First-principles data

[r2SCAN+rVV10] NbS4 in C2/c: electron density of states mass = 1.5 m_e, effective density of conduction states at 300 K = 4.5e+19 per cm³, distance to the next conduction band = 0.11 eV, hole mass = 0.93 m_e, hole density of states mass = 3.7 m_e, effective density of valence states at 300 K = 1.8e+20 per cm³
[r2SCAN] Ag3In2(AsO4)3 in C2/c: hole mass (normal to the ab plane) = 5.5 m_e, hole mass (along a) = 15 m_e
[r2SCAN+rVV10] B-terminated ScB2 (11−21) with a La (001) overlayer: work of separation = 3.46 J/m², work of adhesion (at most twice the metal's surface energy) = 1.68 J/m², contact angle = 0 degrees, spacing = 1.74 Å
[HSE06] magnesium cadmium telluride (MgCdTe2) in Pmn2_1, No. 31, vacancy on the cadmium sublattice (remark: further charges may be stable): transition level above valence band (+2/0) = 0.52 eV, transition level below conduction band (+2/0) = 1.83 eV, transition level above valence band (0/-1) = 0.77 eV, transition level below conduction band (0/-1) = 1.58 eV, transition level above valence band (-1/-2) = 0.80 eV, transition level below conduction band (-1/-2) = 1.55 eV
[LDA] hexagonal CsAlF4, tin at the aluminum position, 1 out of 6: net spin moment of the cell = 1 μB, largest spin moment on one atom = 0.345 μB
[r2SCAN+U] V3Sb(PO4)4 in Pm: energy above hull = 86 meV/atom, density = 3.64 g/cm³, formation energy with spin-orbit coupling = -2.373 eV/atom
[r2SCAN] C1 N2 Nd2 O2 in P-3m1, No. 164: mean electron mass = 1.00 electron masses
[r2SCAN] intermetallic TiNb4Mn5 in P4/mmm, No. 123: electron phonon coupling lambda = 0.14, three lowest branches share of lambda = 15 %, superconducting temperature = 0.00 K, superconducting temperature anisotropic = 0.00 K, Sommerfeld coefficient with phonon enhancement = 8.8 mJ/(K² mol of formula units), states of both spins at Fermi level = 0.33 per eV per atom